First-principles data

* LaPdZnGe2 (I-4m2), +2% biaxial strain in the (110) plane, other dimensions held: PET-MAD-S 1.6 (machine-learned potential) lowest optical phonon at the zone centre (negative if imaginary) 25.12 cm⁻¹
* BaRhSn4 (Cmcm): r2SCAN interband ε2 (0.5 eV) 100, interband ε2 (0.75 eV) 60, interband ε2 (1 eV) 39, interband ε2 (1.25 eV) 30, interband ε2 (1.5 eV) 28, interband ε2 (2 eV) 18
* MoGaAl4 (#20): r2SCAN net magnetic moment 0.00 μB/atom
* LaScV2O8 (I-4m2): HSE06 volume 13.4 Å³/atom
* Pt3Tl2 (#194): r2SCAN elastic constant (C11) 238 GPa, elastic constant (C12) 117 GPa, elastic constant (C13) 71.4 GPa, elastic constant (C33) 185 GPa, elastic constant (C44) 32.4 GPa
* ZnGa2Te3Se (P1): r2SCAN+rVV10 shifted to the HSE06 gap refractive index at long wavelengths 2.90, electronic permittivity 8.41, refractive index at 589 nm 3.38, birefringence at long wavelengths 0.076, birefringence at 589 nm 0.258, onset of direct absorption at 1 per μm 2.10 eV
* BeCd4Se3Te2 (#44): SevenNet-l3i5 (machine-learned potential) shear modulus (Hill average) 14.77 GPa, Young's modulus (Hill average) 39.75 GPa, Poisson's ratio (Hill average) 0.345, longitudinal speed of sound in a polycrystal 3.422 km/s, transverse speed of sound in a polycrystal 1.664 km/s, elastic Debye temperature 179.9 K
* C8H5ClN2O (#14): r2SCAN+rVV10 electron mass (along b) 1.8 m_e, electron mass (along a) 3.1 m_e